Formula  Symmetry  Theory  Result
Fe₅Pd₃B  Pm  DFT-r2SCAN  unit-cell volume (Z = 1) 113.4 Å³
SnHg₃ZnS₅  R3m  DFT-r2SCAN  volume of the unit cell (hexagonal axes, Z = 3) 777.7 Å³
ScAlBN3  P3m1  DFT-PBE  cell volume V (Z = 1) 62.26 Å³; volume per atom 10.38 Å³
PtCu₂  Fm3̄m  DFT-PBEsol  unit cell volume 186.4 Å³; number of atoms in the cell 12